Computed values

Calculations on Ba1 Cl8 Ge2 Mn1 (space group P-1) with hybrid DFT (HSE06) yield a magnitude of the largest Mn magnetic moment within atomic spheres of 4.45 μ_B.

Calculations on Ba1 Co1 O8 V2 (space group P-3) with hybrid DFT (HSE06) yield a magnitude of the largest Co magnetic moment within atomic spheres of 0.96 μ_B.

With hybrid DFT (HSE06), we obtain for CuFeAlO4 (space group C2221) a magnitude of the largest Fe magnetic moment within atomic spheres of 4.01 μ_B, a magnitude of the largest Cu magnetic moment within atomic spheres of 0.76 μ_B and a magnitude of the largest O magnetic moment within atomic spheres of 0.21 μ_B.

Calculations on Mg1 Ni1 O12 P4 (space group C2/c) with hybrid DFT (HSE06) yield a magnitude of the largest Ni magnetic moment within atomic spheres of 1.75 μ_B.